Simulation summary

h-BN by r2SCAN+rVV10 → unit-cell volume (4 atoms) 35.32 Å³, volume per atom 8.830 Å³
ScHfAg (space group No. 62) by r2SCAN+D3(BJ)-ATM → unit-cell volume 246.9 Å³, number of formula units Z 4
La2Si2O7 (space group No. 12) by GGA-PBEsol → unit-cell volume (22 atoms) 322.4 Å³
ZnAl3 (space group No. 65) by SCAN+rVV10 → unit-cell volume (Z = 2) 123.9 Å³
Rb3Pu3SnTe8 (space group No. 166) by r2SCAN+rVV10 → unit-cell volume (hexagonal axes, 45 atoms) 1800 Å³, volume per atom 39.99 Å³
ordered Ta0.5Nb0.5N (space group No. 5) by PET-OMAD-S (machine-learned potential) → unit-cell volume 256.1 Å³, number of atoms in the cell 24, volume per atom 10.67 Å³
LiBePO4 (space group No. 24) by r2SCAN meta-GGA → unit-cell volume (Z = 4) 246.4 Å³, volume per atom 8.800 Å³
IrCu3 (space group No. 65) by MACE-MPA-0 (machine-learned potential) → unit-cell volume 101.7 Å³, number of formula units Z 2
tetragonal Zn3P2 by GGA-PBEsol → unit-cell volume 714.6 Å³, number of formula units Z 8
GeSSe (space group No. 156) by optB88-vdW → unit-cell volume 66.37 Å³, number of formula units Z 1, volume per atom 22.12 Å³
In2GaAlS6 (space group No. 146) by PBE+D3(BJ) → unit-cell volume (hexagonal axes) 594.2 Å³, number of formula units Z 3, volume per atom 19.81 Å³
Y6AsS5 (space group No. 12) by HSE06 hybrid DFT → unit-cell volume 515.0 Å³, number of atoms in the cell 24
Na4Li3Ba8AgTe8F8 (space group No. 111) by r2SCAN+rVV10 → unit-cell volume 822.7 Å³, number of formula units Z 1
Ag2Cu2AlInGa2Se4Te4 (space group C2) by GGA-PBEsol → unit-cell volume 839.2 Å³, number of formula units Z 2
TiWO5 (space group No. 107) by GGA-PBE → unit-cell volume (14 atoms) 248.7 Å³, volume per atom 17.76 Å³
RbMgH2F (space group P4/mmm) by DFT-LDA → unit-cell volume (Z = 1) 64.06 Å³, volume per atom 12.81 Å³